r2SCAN run on Sc3La (Imm2) finished: ρλ product along the least favorable axis = 27.6 ×10⁻¹⁶ Ω m², degree of transport spin polarisation = 17 %
r2SCAN+rVV10 run on InAgBaTe3 (P21/m) finished: mean Bader atomic volume of silver = 20.6 Å³, mean Bader atomic volume of barium = 28.6 Å³, mean Bader atomic volume of indium = 19.8 Å³, mean Bader atomic volume of tellurium = 41.7 Å³
r2SCAN run on MgRh6Sb4 (P-6m2) finished: theoretical E_gap = 0.00 eV
r2SCAN run on Nb8BaO14 (Pbam) finished: average Bader charge of Ba = 1.63 e, average Bader charge of Nb = 2.01 e, average Bader charge of O = -1.26 e